Crystal	Symmetry	Method	Remark	Result
RaO	Fm-3m	DFT (r2SCAN)	no self-trapped carrier was found	self-trapped hole (STH) binding energy 0.00 eV
Ca3Bi2Ge3O12	P21/m	DFT (r2SCAN)	-	self-trapped hole (STH) binding energy 0.82 eV; energy of the self-trapped hole level above the valence band maximum 2.12 eV